DFT results

Cu8Si [Fm-3m, No. 225], along: 1 0 0; DFT (r2SCAN); theoretical tensile strength along a cube axis 21.1 GPa; tensile strain at maximum stress 24 %